First-principles data

According to r²SCAN, La2CoPd in Amm2 has an atomic volume of 24.3 Å3/atom.